Calculated properties

## tetragonal SrEuVO2Br2 (#107)
r2SCAN+U results
principal EFG component V$_{zz}$ at the Sr site: 3.53 ×10²¹ V/m²
η of the EFG at Sr: 0.00
magnitude of e²qQ/h at the Sr site: 26.0 MHz
max. NQR freq. (Sr): 4.34 MHz
principal EFG component V$_{zz}$ at the Eu site: 9.05 ×10²¹ V/m²
η of the EFG at Eu: 0.02

## BaSc2O4 (Cmcm), F substituting for O (next to 3 Sc), 1 in 24
HSE06 results
calculated largest E$_g$ near the Fermi energy: 3.933 eV
calculated occupied-unoccupied gap: 0.000 eV

## MnRuPtZn (#216)
r2SCAN results
real part of the dielectric function at 633 nm: -0.64
ε$_2$ at 633 nm: 28

## MnRh$_2$Al$_8$ (#71)
r2SCAN results
elastic constant C$_{44}$: 104 GPa
elastic constant C$_{55}$: 104 GPa
elastic constant C$_{66}$: 91.5 GPa

## ordered Hg$_{0.75}$Cd$_{0.25}$S (#31)
r2SCAN+rVV10 results
electron effective mass along [100]: 0.051 m₀
electron effective mass m$_e$* along the b direction: 0.052 m₀
electron effective mass along [001]: 0.056 m₀

## P-6m2 MoC(10-10) on P42/mnm ZnSb2O6(100)
r2SCAN+rVV10 results
d$_{min}$ (film–substrate): 1.28 Å
potential step due to the interface dipole: -1.09 eV

## Ca$_2$GaSnN$_3$ (#2)
r2SCAN results
ΔH$_f$: -0.73 eV atom⁻¹

## Zr$_2$TiAl$_3$ (#166)
r2SCAN results
density: 4.69 g/cm³
formation energy ΔE$_{cp}$ relative to the most competing phases: 10 meV/atom
E$_{coh}$ per atom: 4.97 eV atom⁻¹
electronic DOS g(E$_F$): 0.73 per eV per atom

## Ba$_2$AgInO$_4$ (#123), start: HSE06
G₀W₀@HSE06 results
minimum direct energy gap E$_g$ from HSE06-based G₀W₀: 3.99 eV
G0W0 offset of the lowest direct gap above the band gap (HSE06 starting point): 0.62 eV

## Cs$_2$CrCl$_4$ (cesium tetrachlorochromate(II)) (#139)
r2SCAN+U+rVV10 results
wavelength of the dip in reflectivity: 690 nm
reflectivity at the dip: 3 %

## LiCrSi$_2$O$_6$ pyroxene (#14), (100) slab, outermost layer half a plane of O, subsurface LiCr, O, 2 O, Si, Si, 2 O, O, LiCr, 2 O and O, from the bulk band edges
r2SCAN+U results
surface EA: 3.50 eV

## BaGdAgSeS$_2$ (#63)
r2SCAN+rVV10 results
magnetization M: 0.00 μB per atom

## wolframite-type nickel molybdate (#13), substitutional Se on the Mo site, site fraction 1/4
r2SCAN results
remark: not the ground state
lattice parameter along the a axis: 4.549 Å
b: 5.598 Å
lattice constant c: 4.839 Å
⟨d⟩ from the doped site to its 6 NNs: 1.839 Å
change in average atomic volume: -2.069 %

## SrCaPd (#11)
r2SCAN+rVV10 results
layer thickness d (between outermost atomic centres): 5.01 Å
bulk interlayer spacing: 7.88 Å
min. interlayer contact length: 4.20 Å

## Ba$_4$Sn$_2$SO$_7$ (#12)
PBEsol results
cell volume per atom: 18.0 Å³/atom

## YZr4Zn5 (P4/mmm)
r2SCAN results
partial DOS of Y 4d states at E$_F$ per eV and Y atom: 1.03
partial DOS of Zr 4d states at E$_F$ per eV and Zr atom: 0.61
partial DOS of Zn 3d states at E$_F$ per eV and Zn atom: 0.010